First-principles data

- Ni7Zn3 (#12): r2SCAN meta-GGA formation enthalpy -0.13 eV atom⁻¹